Calculated properties

Formula & Space group & Theory & Result \\
\hline
K2NiF4-type NiRb₂F₄ & - & r2SCAN+U & mean phonon frequency (Rb) 96 cm-1; mean phonon frequency (Ni) 230 cm-1; mean phonon frequency (F) 252 cm-1 \\
CaRh2Sn & Fm-3m & r2SCAN meta-GGA & mean phonon frequency (Ca) 239 cm-1; mean phonon frequency (Rh) 126 cm-1; mean phonon frequency (Sn) 131 cm-1 \\